First-principles data

compound & symmetry & functional & unit cell volume [Å³] & number of atoms in the cell \\
\hline
tetragonal ordered ZrIrSb0.5As0.5 & P-4m2 & r²SCAN+rVV10 & 119.9 & 6 \\